Compound & Symmetry & Case & Method & Remark & Result \\
\hline
Ta$_5$CN$_4$ & R$\bar{3}$m & at 4.5 GPa & HSE & - & calculated band gap 0.00 eV \\
InSnCu2 & P-3m1 & 4 + 4 superlattice & GGA-PBEsol & - & density of states within about 0.4 eV of the Fermi level 0.356 states/eV per atom \\
W$_2$B(001)/PtSn$_2$(111) interface & - & - & r²SCAN+rVV10 & - & work of separation 2.60 J/m²; shortest distance across 2.67 Å; contact potential 0.864 eV \\
wolframite-type NiMoO$_4$ & - & magnetic configuration: parallel & GGA-PBEsol & - & net magnetic moment 0.33 μB per atom \\
antiperovskite Ce$_3$AlC & - & - & r²SCAN & - & elastic constant (C11) 134 GPa; elastic constant (C12) 21.7 GPa; elastic constant (C44) 39.4 GPa \\
TiW$_2$AlC$_2$ & P6$_3$/mmc & (0001)-plane biaxial strain: +3%, cell clamped out of plane & r²SCAN & - & mean distance to the nearest neighbour 2.269 Å; shortest distance from Ti to its first shell of neighbours 2.197 Å; longest distance from Ti to its first shell of neighbours 2.197 Å \\
TlAg3S2 & Pbcn & - & r²SCAN & - & distance to the next valence band 0.00 eV \\
Y$_3$Ni$_2$Al$_6$ & Im$\bar{3}$m & - & r²SCAN & - & mean Bader basin volume (Y) 17.3 Å³; mean Bader basin volume (Ni) 25.7 Å³; mean Bader basin volume (Al) 15.7 Å³ \\
Li3Pm2DyTe6 & C2/m, no. 12 & - & r²SCAN+rVV10 & 4f levels left out & energy above hull 0.0 meV/atom; density 5.86 g/cm³; formation energy with spin-orbit coupling -1.514 eV/atom \\
TlCO3 & R-3 & (0001) surface & HSE06, as a correction to r²SCAN+rVV10 & - & surface ionisation energy by HSE06 at the most stable face 6.18 eV; surface electron affinity by HSE06 3.20 eV \\
Y$_6$PdBr$_{10}$ & P$\bar{1}$ & - & HSE06 with spin–orbit coupling & - & undoped Seebeck coefficient (600 K) -295 μV/K; undoped Seebeck coefficient (900 K) -277 μV/K \\
α-quartz SiO2 & P3221 & C on Si's site next to a vacancy of Si & HSE & C_Si–v_Si(-2) has rearranged away from the named sites; the host may rearrange around C_Si–v_Si(-2); C_Si–v_Si(-2) may not be converged; C_Si–v_Si can rearrange into a lower defect & net spin moment (charge -2) 0 μB \\
CaPdPt$_2$ & R$\bar{3}$m & - & r²SCAN & metallic, and in good metals electrons carry most of the heat & bulk over shear modulus 2.47; longitudinal sound speed 4.36 km/s; transverse sound speed 2.23 km/s; mean sound speed 2.50 km/s; Debye temperature 283 K; minimum lattice thermal conductivity 0.71 W/(m K) \\
MgSnZn$_2$Te$_4$ & I$\bar{4}$ & - & PET-OMAD-S (machine-learned potential) & without LO-TO splitting & highest zone-center phonon frequency 233 cm⁻¹ \\
ordered Sn$_{0.5}$Ge$_{0.5}$Se$_{0.5}$Te$_{0.5}$ & R3m & - & MACE-MPA-0 (machine-learned potential) & - & volume 28.6 Å³ per atom \\
C$_{12}$H$_{12}$CdCl$_2$N$_2$O$_2$ & P$\bar{1}$ & holes & r²SCAN with spin–orbit coupling & - & highest power factor over relaxation time (300 K) 6.0 ×10¹⁰ W/(m K² s); highest power factor over relaxation time (600 K) 7.8 ×10¹⁰ W/(m K² s); highest power factor over relaxation time (900 K) 8.2 ×10¹⁰ W/(m K² s) \\
NaV$_4$O$_8$ & Cm & - & r²SCAN+U & - & mean electron effective mass 7.30 electron masses \\
La$_6$NiRhIr$_2$ & R3 & - & r²SCAN & - & field gradient Vzz (Ni) -3.22 ×10²¹ V/m²; field gradient's asymmetry (Ni) 0.00; quadrupole coupling size (Ni) 12.6 MHz; highest NQR line (Ni) 6.31 MHz; field gradient Vzz (Rh) -6.03 ×10²¹ V/m²; field gradient's asymmetry (Rh) 0.00 \\
CoPdNi$_4$ & P3m1 & uniaxial strain ∥ [11$\bar{2}$0]: +2.4% & PET-OMat-S (machine-learned potential) & - & energy relative to the unstrained cell 4.340 meV/atom; uniaxial stress, positive in tension 4.732 GPa \\
LaScNiP$_2$ & P$\bar{3}$m1 & - & r²SCAN & - & shear modulus 66 GPa; Young's modulus 165 GPa \\
amorphous Ge25S75 & - & - & r²SCAN+rVV10 & a learned potential made the glass; its conductivities tend to be high & Cahill-Pohl minimum thermal conductivity at 300 K 0.31 W/(m K); Cahill-Pohl minimum thermal conductivity at high temperature 0.31 W/(m K); longitudinal speed of sound 2.46 km/s; transverse speed of sound 1.40 km/s \\
LuBiO4 & P21/c & electrons & r²SCAN with spin–orbit coupling & - & Seebeck coefficient at 300 K (doping 1e+18 per cm³) -360 μV/K; Seebeck coefficient at 300 K (doping 1e+19 per cm³) -175 μV/K; Seebeck coefficient at 300 K (doping 1e+20 per cm³) -54 μV/K \\
K$_2$ThSnSeS$_3$ & Pm & - & r²SCAN+D3(BJ)-ATM & - & mean electron effective mass 0.86 electron masses \\
Zr2NiCu3Si4 & P-4m2 & - & r²SCAN & - & bulk modulus 163 GPa \\